DFT-r2SCAN run on indium orthoniobate (InNbO4) in Pnc2 finished: strongest infrared line = 510 cm-1, strongest infrared line's intensity = 1478 km/mol, total infrared intensity = 7485 km/mol, highest polar longitudinal frequency = 809 cm-1